Calculated properties

Calculations on rhombohedral MgCaGe<sub>2</sub>Si<sub>2</sub> in R3m, no. 160 with PBEsol yield a unit cell volume (hexagonal axes, 18 atoms) of 377.4 Å³ and a volume per atom of 20.97 Å³.
Calculations on tetragonal Ti<sub>3</sub>ZrAs<sub>2</sub> in I4mm, no. 107 with r2SCAN yield a cell volume V of 203.2 Å³ and a number of formula units Z of 2.
Calculations on AlGaIn6N6P2 in Cm with SevenNet-0 (machine-learned potential) yield a unit cell volume of 544.1 Å³, a number of formula units Z of 2 and a volume per atom of 17.00 Å³.
Calculations on trigonal VNbTaN<sub>3</sub> in P3m1, no. 156 with PBEsol yield a volume of the conventional unit cell (6 atoms) of 59.61 Å³.
Calculations on trigonal Ag<sub>2</sub>Si<sub>3</sub> in P-3m1, no. 164 with PET-OMAD-S (machine-learned potential) yield a volume of the unit cell (Z = 1) of 88.83 Å³.
With LDA, we obtain for tetragonal Ga<sub>2</sub>InPAs<sub>2</sub> in I-4m2, no. 119 a cell volume of 276.3 Å³ and a number of atoms in the cell of 12.
Calculations on rhombohedral Dy<sub>2</sub>S<sub>3</sub> in R32, no. 155 with r2SCAN yield a cell volume (hexagonal axes, Z = 6) of 802.8 Å³ and a volume per atom of 26.76 Å³.
Calculations on orthorhombic TiSrO<sub>3</sub> in Amm2, no. 38 with LDA yield a cell volume V of 114.7 Å³ and a number of formula units Z of 2.
Calculations on tetragonal PaLi<sub>2</sub>Cl<sub>6</sub> in P4<sub>2</sub>/mnm, no. 136 with r2SCAN yield a unit cell volume of 446.6 Å³ and a number of formula units Z of 2.
With r²SCAN+D3(BJ), we obtain for tetragonal TlKSe<sub>2</sub> in I4/mcm, no. 140 a unit-cell volume of 454.6 Å³ and a number of atoms in the cell of 16.
With SevenNet-l3i5 (machine-learned potential), we obtain for CrMo2Pd6Zn3 in Cmmm (remark: not the ground state; doubtful: it relaxed to a cell whose proportions differ from the given one's by over 8%) a cell volume (Z = 2) of 357.9 Å³ and a volume per atom of 14.91 Å³.
Calculations on tetragonal Al<sub>4</sub>GaInY<sub>2</sub> in P4/mmm, no. 123 with HSE06 yield a unit-cell volume of 160.5 Å³, a number of formula units Z of 1 and a volume per atom of 20.07 Å³.
Calculations on hexagonal BeCaSi in P-6m2, no. 187 with r2SCAN yield a unit cell volume (3 atoms) of 57.24 Å³ and a volume per atom of 19.08 Å³.
With r2SCAN, we obtain for MgZr63 in Im-3m a unit cell volume (128 atoms) of 2958 Å³.
With PBEsol, we obtain for Zn3Al in I4/mmm a conventional cell volume (8 atoms) of 118.1 Å³.
Calculations on orthorhombic Mo<sub>2</sub>GdCsO<sub>8</sub> in Pccm, no. 49 with PBE+U yield a volume of the unit cell (24 atoms) of 412.8 Å³ and a volume per atom of 17.20 Å³.